Computed values

crystal & symmetry & case & functional & result & lab value \\
\hline
Pd$_{5}$Al$_{3}$ & Pbam & - & r2SCAN & worst-axis resistivity scaling figure of merit ρ$_{0}$ × λ 20.7 ×10⁻¹⁶ Ω m² & - \\
ZrAsP & P4/nmm & - & PBEsol & incompressibility 129 GPa & - \\
manganese(III) orthophosphate (MnPO$_{4}$) & C2/c & - & r²SCAN+U and HSE06 & static k value 8.7 & - \\
diniobium pentoxide (Nb$_{2}$O$_{5}$) & C2 & (001) surface plane, O termination above Nb, from the bulk band edges & r2SCAN & E$_{vac}$ − E$_{CBM}$ 6.65 eV & Nb2O5 (phase not stated): surface electron affinity 4.33 eV \\
Gd$_{2}$SbI$_{2}$ & P-3m1 & - & r²SCAN+rVV10 & ΔH$_{f}$ -1.48 eV per atom & - \\
HfVCN & Pmn2$_{1}$ & - & r2SCAN & volumetric mass density 9.766 g/cm^3; avg. NN distance r$_{NN}$ 1.986 Å; a-axis length 3.020 Å; b-axis length 5.759 Å; unit cell dimension c 4.996 Å; mean distance between the vanadium site and the 6 closest atoms 2.153 Å & - \\
YAg(SeO$_{4}$)$_{2}$ & R-3 & - & r2SCAN & average Bader volume of Ag 20.3 Å³; average Bader volume of Y 12.7 Å³; average Bader volume of Se 8.0 Å³; average Bader volume of O 14.8 Å³ & - \\
Li$_{2}$CuSiO$_{4}$ & I-42m & - & r2SCAN & effective mass of electrons 12.00 m_e & - \\
Zn3GaAsS3 & Pmm2 & - & G₀W₀@r²SCAN (with r²SCAN's spin-orbit coupling added) & calculated lowest direct G₀W₀ quasiparticle gap including SOC 2.56 eV; calculated minimum direct gap minus fundamental gap from G0W0 with spin-orbit coupling 0.02 eV & - \\
SrBe$_{3}$O$_{4}$ & P-62c & - & r2SCAN & elastic stiffness constant C$_{11}$ 312 GPa; elastic stiffness constant C$_{12}$ 100 GPa; elastic stiffness constant C$_{13}$ 50.8 GPa; elastic stiffness constant C$_{33}$ 307 GPa; elastic stiffness constant C$_{44}$ 53.6 GPa & - \\
RbLa$_{2}$C$_{6}$O$_{6}$N$_{6}$Cl & P6$_{3}$/m & - & r2SCAN & linear pressure coefficient of E$_{g}$ 41.0 meV/GPa; calculated change in band gap per unit volumetric strain -2.07 eV; bulk modulus under hydrostatic loading 50.5 GPa & - \\
RbNaPaS$_{3}$ & P2$_{1}$/m & - & r²SCAN+rVV10 & calculated direct gap E$_{g}$^dir 0.56 eV & - \\
Ag$_{3}$Zn$_{4}$Al$_{4}$ & P-1 & - & r2SCAN & shear modulus G 21.5 GPa; elastic modulus (E) 59.8 GPa; Poisson's ratio 0.39; volumetric mass density 6.64 g/cm^3; bulk modulus under hydrostatic loading 85.6 GPa; universal anisotropy factor A$_{U}$ 3.8 & - \\
As$_{2}$SO$_{6}$ & P2$_{1}$2$_{1}$2 & - & r²SCAN+rVV10 & c$_{v}$ at 298 K 0.554 kJ/(kg K) & - \\
NiRu$_{2}$Pt & Pmm2 & - & r2SCAN & total magnetic moment per atom 0.00 μB per atom & - \\
S-MgCuAl$_{2}$ & - & V$_\text{Cu}$ (q = 0) center, Cu-rich conditions & r2SCAN & defect formation enthalpy ΔH$_{f}$ 1.29 eV & - \\
MgZnSn$_{2}$As$_{4}$(001) surface & I-4 & a half layer of As termination above ZnSn and, on the other side, a half layer of As termination above MgSn & r²SCAN+rVV10 & mean specific surface energy 0.86 J m-2; mean surface stress (f$_{xx}$ + f$_{yy}$)/2 (tension positive) 0.9 N/m & - \\
zirconium nitride iodide (ZrNI) & R-3m & - & HSE06 + spin-orbit coupling & S (undoped, τ ∝ 1/DOS, 600 K) 645 μV/K; S (undoped, τ ∝ 1/DOS, 900 K) 366 μV/K & - \\
AuSi & Cmcm & - & r2SCAN & gold 5d occupation number per atom 9.6; gold 5d band centre (filled states only, Fermi level at zero) -5.59 eV; silicon 3p occupation number per atom 2.9; silicon 3p band centre (filled states only, Fermi level at zero) -4.45 eV & - \\
Hf3SSe4Te & P3m1 & +1% uniaxial strain along [11-20] & rVV10 & electronic density of states near the Fermi level (within about 0.2 eV) 0.203 states/eV per atom; total energy per atom referenced to zero strain 0.729 meV atom⁻¹; uniaxial tensile stress (negative in compression) 0.959 GPa & - \\
In$_{3}$GaN$_{4}$(001) surface & Cm & a half layer of In termination above In and N, from the bulk band edges & HSE06 & E$_{vac}$ − E$_{VBM}$ 4.88 eV & - \\
Cs2Sc2PaSe6 & C2/m & - & r²SCAN+rVV10 & elastic stiffness constant C$_{46}$ 6.6 GPa & - \\
gallium monosulfide (GaS) & R-3m & +2.25% shear, axes [11-20] and [0001] & HSE06+D3 & avg. NN distance r$_{NN}$ 2.329 Å; shortest S–neighbor distance in the first coordination shell 2.329 Å; distance from sulfur to the furthest atom in its first coordination sphere 2.330 Å & - \\
BaSnF6 & Fm-3m & +0.8% biaxial strain in the (111) plane & G0W0+BSE & E$_{b}$ (lowest direct exciton) 3.342 eV; lowest dipole-allowed exciton energy 7.855 eV; index of refraction at 589 nm (excitons included) 1.354 & - \\